crystal	space group	functional	remark	lead of parallel spins by the RPA [meV per magnetic atom]
Ca3CoNb2O9	P2_1/c	the RPA on the spins' coupling (on r²SCAN+U's orbitals)	too small to rank the orders	-1
CrReOF5·4H2O	P2_1	the RPA on the spins' coupling (on r²SCAN+U's orbitals)	too small to rank the orders	0.0
O3-type sodium chromite	-	the RPA on the spins' coupling (on r²SCAN+U's orbitals)	-	-22
BiMnO(AsO4)	P-1	the RPA on the spins' coupling (on r²SCAN+U's orbitals)	too small to rank the orders	-2